lithium iron aluminum oxide (Li3FeAl2O6) (C2/m) | r²SCAN+U | atomic volume: 8.4 A^3/atom
Ga2 Ge1 O8 Si1 Sr1 (P2_1/c) | r2SCAN meta-GGA | atomic volume: 14.3 A^3/atom
silver silicide (Ag8Si) (I4/mmm) | r2SCAN meta-GGA | atomic volume: 17.0 A^3/atom
ordered Mg0.75Zn0.25Se (P-43m) | MACE-MPA-0 (machine-learned potential) | atomic volume: 26.3 A^3/atom